Simulation summary

Bi2Fe4O9 (bismuth iron oxide) (space group Pbam, #55) by r²SCAN+U => energy gain of noncollinear order over the lowest collinear state 5.7 meV per magnetic atom, energy gain of noncollinear order at fixed geometry 6.6 meV per magnetic atom, stabilisation energy of non-coplanar magnetic order with respect to the lowest-energy planar or collinear order 0.0 meV per magnetic atom, energy lowering from the trial's own spin structure to the most stable one found, whether collinear or non-collinear 5.7 meV per magnetic atom, net moment per magnetic atom from an unconstrained noncollinear calculation 0.00 μ_B, μ₀M (noncollinearity allowed) 0.00 T
ErMn2Ge2 (erbium manganese germanide) (space group I4/mmm, #139) by r²SCAN => energy gain of noncollinear order over the lowest collinear state 95.2 meV per magnetic atom, energy gain of noncollinear order at fixed geometry 94.2 meV per magnetic atom, stabilisation energy of non-coplanar magnetic order with respect to the lowest-energy planar or collinear order 0.0 meV per magnetic atom, energy lowering from the trial's own spin structure to the most stable one found, whether collinear or non-collinear 95.2 meV per magnetic atom, angle between the nearest non-collinear spins 91 °, stabilisation of the most favourable collinear or non-collinear magnetic structure with respect to FM 145 meV per magnetic atom